With G0W0@r2SCAN, we obtain for Ti$_5$Al$_2$Sn [I4/mmm] a hot-electron lifetime at 2 eV (G0W0) of 3.7 fs, an electron IMFP at 2 eV (G0W0) of 0.69 nm, an electron IMFP at 5 eV (G0W0) of 0.4 nm, a G0W0 quasiparticle lifetime of holes 2 eV below the Fermi level of 3.6 fs and a hot-hole inelastic mean free path λ$_h$ at 2 eV from one-shot GW of 1.0 nm.
Calculations on AgZn3 [P63/mmc] with G0W0@r2SCAN yield a hot-electron lifetime at 2 eV (G0W0) of 23.7 fs, an electron IMFP at 2 eV (G0W0) of 26.8 nm, an electron IMFP at 5 eV (G0W0) of 4.8 nm, a G0W0 quasiparticle lifetime of holes 2 eV below the Fermi level of 12.7 fs and a hot-hole inelastic mean free path λ$_h$ at 2 eV from one-shot GW of 15.6 nm.
Calculations on LiCa$_4$Tl$_3$ [R-3m] with G0W0@r2SCAN yield a hot-electron lifetime at 2 eV (G0W0) of 7.3 fs, an electron IMFP at 2 eV (G0W0) of 2.2 nm, an electron IMFP at 5 eV (G0W0) of 0.4 nm, a G0W0 quasiparticle lifetime of holes 2 eV below the Fermi level of 2.4 fs and a hot-hole inelastic mean free path λ$_h$ at 2 eV from one-shot GW of 1.0 nm.
Calculations on MgAl4 [I4/mmm] with G0W0@r2SCAN yield a hot-electron lifetime at 2 eV (G0W0) of 11.4 fs, an electron IMFP at 2 eV (G0W0) of 14.9 nm, an electron IMFP at 5 eV (G0W0) of 3.7 nm, a G0W0 quasiparticle lifetime of holes 2 eV below the Fermi level of 9.4 fs and a hot-hole inelastic mean free path λ$_h$ at 2 eV from one-shot GW of 11.9 nm.